First-principles data

Ir2Mg3Si2Zn (P3m1, no. 156) was studied in MS-PBEl, where its cell volume equals 129.2 Å³ and its number of formula units Z equals 1. Within MACE-MPA-0 (machine-learned potential), Mo5Sn2V (P-4m2, no. 115) is found to have a cell volume (8 atoms) of 131.7 Å³. HfMoN3Zr (I4mm, no. 107) was studied in MACE-MPA-0 (machine-learned potential), where its cell volume equals 138.1 Å³ and its number of atoms in the cell equals 12. K2PRb (Fm-3m, no. 225) was studied in BEEF-vdW, where its cell volume (Z = 4) equals 553.4 Å³. Ge2Os (C2/m, no. 12) was studied in r²SCAN+D3, where its cell volume (Z = 4) equals 186.0 Å³. Within DFT (r2SCAN), foordite Nb2O6Sn is found to have a cell volume of 469.1 Å³ and a number of atoms in the cell of 36. Li2PdS (F-43m, no. 216) was studied in DFT (r2SCAN), where its cell volume equals 211.8 Å³, its number of formula units Z equals 4 and its volume per atom equals 13.24 Å³. Ba2CaMoO6 (I4/m, no. 87) was studied in r²SCAN+U, where its cell volume equals 295.2 Å³, its number of formula units Z equals 2 and its volume per atom equals 14.76 Å³. Within SCAN+rVV10, PtZr2S3Se3 (P3m1) is found to have a cell volume of 205.2 Å³ and a number of atoms in the cell of 9. Mo3NiRh2 (P-6m2, no. 187) was studied in DFT-LDA, where its cell volume (6 atoms) equals 81.74 Å³ and its volume per atom equals 13.62 Å³. Within PET-OMAD-S (machine-learned potential), Cr3Ir (Pm-3n, no. 223) is found to have a cell volume (8 atoms) of 96.78 Å³. AlB5N3P3 (Amm2, no. 38) was studied in DFT-LDA, where its cell volume equals 295.7 Å³ and its number of formula units Z equals 2. IrAgZnGa (F-43m) was studied in DFT (PBEsol), where its cell volume (16 atoms) equals 231.3 Å³. O4TaW (P-42_1m, no. 113) was studied in DFT (r2SCAN), where its cell volume (Z = 2) equals 137.4 Å³. CaHf4N6 (Cmcm) was studied in PBE0, where its cell volume equals 557.5 Å³ and its number of formula units Z equals 4. Rb2PdF6 (P-3m1) was studied in r²SCAN+D3(BJ), where its cell volume (Z = 1) equals 141.6 Å³.